DFT results

| crystal | symmetry | method | enthalpy of formation [eV atom⁻¹] |
|---|---|---|---|
| InGa₂TeSSe | #8 | rev-vdW-DF2 | -0.46 |